First-principles data

Crystal & Symmetry & Method & Remark & Result \\
\hline
Dy$_3$MgRh$_3$ & R$\bar{3}$ & GGA-PBE & - & unit cell volume (hexagonal axes) 844.6 Å³; number of formula units Z 6; volume per atom 20.11 Å³ \\
Nd$_{10}$SiO$_4$(AsO$_4$)$_9$ & I$\bar{4}$ & r²SCAN & - & unit cell volume (120 atoms) 1520 Å³; volume per atom 12.67 Å³ \\
Cs2WO4 & Pnma & r²SCAN & - & unit cell volume (28 atoms) 657.7 Å³ \\
CuAu2Zn & I-4m2 & r²SCAN & - & unit cell volume (Z = 2) 121.1 Å³ \\
PbAs$_2$O$_6$ & P$\bar{3}$1m & r²SCAN & - & unit cell volume 114.5 Å³; number of atoms in the cell 9 \\
MoCoAl2 & P4/mmm & GGA-PBEsol & not the ground state; doubtful & unit cell volume (Z = 1) 53.19 Å³ \\
HfTiW$_2$Si$_4$ & Pmm2 & r²SCAN & - & unit cell volume (8 atoms) 124.3 Å³ \\
Tc$_3$Co & P6$_3$/mmc & r²SCAN & - & unit cell volume 105.2 Å³; number of formula units Z 2; volume per atom 13.15 Å³ \\
Rb$_6$Be$_8$O$_{11}$ & P$\bar{1}$ & r²SCAN & - & unit cell volume 369.0 Å³; number of atoms in the cell 25; volume per atom 14.76 Å³ \\
Sc$_2$TaC$_2$ & C2/c & r²SCAN & - & unit cell volume (20 atoms) 291.2 Å³ \\
AgCd$_4$Sc(BF$_4$)$_4$F$_{12}$ & P$\bar{1}$ & HSEsol & - & unit cell volume 543.4 Å³; number of formula units Z 1 \\
La$_2$Pd$_2$Cd & P4/mbm & GGA-PBEsol & - & unit cell volume (Z = 2) 237.2 Å³; volume per atom 23.72 Å³ \\